Calculated properties

Task: estimate the r²SCAN+rVV10, for one domain at 0 K result for K2TeS2 [Cmc21].
Answer: abs(d33) 14.8 pC/N